Crystal; Space group; Method; Result
BaSiBi; P1; DFT-r2SCAN; "volume of the conventional unit cell 866.4 Å³; number of atoms in the cell 24"
ScWO4; Cmmm; DFT-r2SCAN; "volume of the conventional unit cell 139.0 Å³; number of formula units Z 2"
In4SbAs3; P-43m; PBE+D3(BJ); "volume of the conventional unit cell 243.7 Å³; number of formula units Z 1; volume per atom 30.47 Å³"
Sc3As2Se; P-3m1; MS1; volume of the conventional unit cell (6 atoms) 124.8 Å³
BaZrN2; P4/nmm; DFT-r2SCAN; volume of the conventional unit cell (8 atoms) 146.2 Å³
SrFe2B6; Immm; DFT-r2SCAN; "volume of the conventional unit cell (Z = 2) 167.6 Å³; volume per atom 9.310 Å³"
LaCu4Zn2; I4/mmm; r2SCAN+rVV10; "volume of the conventional unit cell 211.3 Å³; number of formula units Z 2; volume per atom 15.09 Å³"
B1 NbC; -; rev-vdW-DF2; "volume of the conventional unit cell 90.58 Å³; number of formula units Z 4"
Fe2(OH)3Cl; R-3m; DFT-r2SCAN; "volume of the conventional unit cell (hexagonal axes) 599.4 Å³; number of formula units Z 6"
Ga4AlBN6; R3; r2SCAN+rVV10; "volume of the conventional unit cell (hexagonal axes) 365.3 Å³; number of formula units Z 3"
In4TeS3; Fmm2; DFT-PBEsol; "volume of the conventional unit cell 837.9 Å³; number of formula units Z 4; volume per atom 26.19 Å³"
CdPbSSe; Cm; PET-OMat-S (machine-learned potential); volume of the conventional unit cell (24 atoms) 730.4 Å³
HfTi3O8; Immm; MACE-MPA-0 (machine-learned potential); volume of the conventional unit cell (24 atoms) 268.4 Å³
ScSbSeTe2; Imm2; DFT-PBEsol; "volume of the conventional unit cell (Z = 4) 546.3 Å³; volume per atom 27.32 Å³"
LiAgAt2; P3m1; DFT-PBEsol; "volume of the conventional unit cell (4 atoms) 143.2 Å³; volume per atom 35.81 Å³"
Ge2Sb2Te5; Cm; DFT-PBEsol; "volume of the conventional unit cell (18 atoms) 538.6 Å³; volume per atom 29.92 Å³"
ordered SnS0.5Se0.5; Cm; DFT-PBEsol; "volume of the conventional unit cell (8 atoms) 199.4 Å³; volume per atom 24.93 Å³"
CaMg2As2O8; P-3; AM05; volume of the conventional unit cell (13 atoms) 193.2 Å³
Au2Al3Zn; Pn-3m; optB88-vdW; volume of the conventional unit cell (12 atoms) 223.7 Å³
ScCu2In; P63/mmc; DFT-r2SCAN; "volume of the conventional unit cell 134.2 Å³; number of atoms in the cell 8"
MoGa31Sn8Sb16Te8; Cm; r2SCAN+rVV10; volume of the conventional unit cell (128 atoms) 3712 Å³
TaPt2; Immm; DFT-r2SCAN; "volume of the conventional unit cell 94.74 Å³; number of atoms in the cell 6; volume per atom 15.79 Å³"
Ti4CO2; C2/m; r2SCAN+rVV10; "volume of the conventional unit cell 152.5 Å³; number of formula units Z 2"
Sr2TiMnSe6; P-3m1; PET-OMat-S (machine-learned potential); volume of the conventional unit cell (Z = 1) 246.1 Å³